Computed values

[r2SCAN meta-GGA] ordered Hf₀.₅Zr₀.₅O₂ (space group I4₁/a), at T = 300 K: a-axis κph within one 100 nm crystallite = 3.3 W/(m·K), phonon thermal conductivity in the b direction inside one 100 nm grain = 3.3 W/(m·K), c-axis κph within one 100 nm crystallite = 2.7 W/(m·K)
[r2SCAN meta-GGA] Ca1 Mg2 N4 W1 (space group Pmn2₁), at T = 300 K: a-axis κph within one 100 nm crystallite = 10 W/(m·K), phonon thermal conductivity in the b direction inside one 100 nm grain = 5.7 W/(m·K), c-axis κph within one 100 nm crystallite = 9.1 W/(m·K)
[r2SCAN+U] Co2 Mg1 O8 P2 (space group P2₁/c), at T = 600 K: a-axis κph within one 100 nm crystallite = 2.6 W/(m·K), phonon thermal conductivity in the b direction inside one 100 nm grain = 1.7 W/(m·K), c-axis κph within one 100 nm crystallite = 2.4 W/(m·K)
[r2SCAN meta-GGA] As1 Ba1 O6 Sb1 (space group P312), at T = 600 K: a-axis κph within one 100 nm crystallite = 4.0 W/(m·K), phonon thermal conductivity in the b direction inside one 100 nm grain = 4.0 W/(m·K), c-axis κph within one 100 nm crystallite = 1.7 W/(m·K)
[r2SCAN+U] B4 Bi1 Mn3 O12 (space group C2), at T = 300 K: a-axis κph within one 100 nm crystallite = 3.7 W/(m·K), phonon thermal conductivity in the b direction inside one 100 nm grain = 4.3 W/(m·K), c-axis κph within one 100 nm crystallite = 2.2 W/(m·K)
[r2SCAN meta-GGA] Ba1 H2 O14 P4 Si1 (space group P-1), at T = 600 K: phonon thermal conductivity in the b direction inside one 100 nm grain = 1.8 W/(m·K), c-axis κph within one 100 nm crystallite = 0.99 W/(m·K)
[r2SCAN meta-GGA] AgCuF4 (space group P21/c), at 300 K: a-axis κph within one 100 nm crystallite = 2.4 W/(m·K), phonon thermal conductivity in the b direction inside one 100 nm grain = 2.0 W/(m·K), c-axis κph within one 100 nm crystallite = 1.6 W/(m·K)
[r2SCAN+U] Mg1 Mn2 O6 Zn1 (space group R3), at T = 600 K: a-axis κph within one 100 nm crystallite = 4.2 W/(m·K), phonon thermal conductivity in the b direction inside one 100 nm grain = 4.2 W/(m·K), c-axis κph within one 100 nm crystallite = 2.7 W/(m·K)
[r2SCAN+rVV10] Ga4 Mg1 Mn1 Se8 (space group C2), at T = 300 K: a-axis κph within one 100 nm crystallite = 2.7 W/(m·K), phonon thermal conductivity in the b direction inside one 100 nm grain = 4.0 W/(m·K), c-axis κph within one 100 nm crystallite = 2.6 W/(m·K)
[r2SCAN meta-GGA] Li2ZnW2O8 (space group P-1), at 600 K: a-axis κph within one 100 nm crystallite = 1.8 W/(m·K), phonon thermal conductivity in the b direction inside one 100 nm grain = 1.6 W/(m·K), c-axis κph within one 100 nm crystallite = 1.7 W/(m·K)
[r2SCAN+U] farringtonite-type cobalt orthophosphate (space group P2₁/c), at T = 600 K: a-axis κph within one 100 nm crystallite = 2.2 W/(m·K), phonon thermal conductivity in the b direction inside one 100 nm grain = 1.5 W/(m·K), c-axis κph within one 100 nm crystallite = 2.0 W/(m·K)
[r2SCAN+U] Hf1 Ni2 O6 Sn1 (space group R3), at T = 600 K: a-axis κph within one 100 nm crystallite = 3.8 W/(m·K), phonon thermal conductivity in the b direction inside one 100 nm grain = 3.8 W/(m·K), c-axis κph within one 100 nm crystallite = 4.0 W/(m·K)
[r2SCAN meta-GGA] Ca1 Cu1 N1 (space group P4₂/mmc), at T = 300 K: a-axis κph within one 100 nm crystallite = 12 W/(m·K), phonon thermal conductivity in the b direction inside one 100 nm grain = 12 W/(m·K), c-axis κph within one 100 nm crystallite = 4.2 W/(m·K)
[r2SCAN+rVV10] tin(II) sulfide (SnS) (space group P2₁2₁2₁), at T = 300 K: a-axis κph within one 100 nm crystallite = 1.1 W/(m·K), phonon thermal conductivity in the b direction inside one 100 nm grain = 0.94 W/(m·K), c-axis κph within one 100 nm crystallite = 0.95 W/(m·K)
[r2SCAN meta-GGA] Hf2 In1 O12 P3 (space group R-3c), at T = 300 K: a-axis κph within one 100 nm crystallite = 0.92 W/(m·K), phonon thermal conductivity in the b direction inside one 100 nm grain = 0.92 W/(m·K), c-axis κph within one 100 nm crystallite = 1.0 W/(m·K)
[r2SCAN meta-GGA] Ba2 Ge1 N2 (space group Cmce), at T = 300 K (remark: metallic, and in good metals electrons carry most of the heat; the lattice part leaves out scattering by electrons, so may be too high): a-axis κph within one 100 nm crystallite = 1.2 W/(m·K), phonon thermal conductivity in the b direction inside one 100 nm grain = 1.0 W/(m·K), c-axis κph within one 100 nm crystallite = 0.94 W/(m·K)